{"formula": "TiTaN", "sg": "P3m1", "xc": "PET-OMat-S (machine-learned potential)", "conventional cell volume [Å³]": 38.88, "number of formula units Z": 1}
{"formula": "NiFeCrO4", "sg": "P4122", "xc": "r²SCAN+U", "volume of the unit cell (28 atoms) [Å³]": 287.0}
{"formula": "Ba2NiPd3Sb4", "sg": "P-4m2", "xc": "r2SCAN", "cell volume V (10 atoms) [Å³]": 240.6}
{"formula": "rocksalt sodium bromide", "sg": "Fm-3m", "xc": "r²SCAN+D4", "volume of the unit cell (Z = 4) [Å³]": 204.5}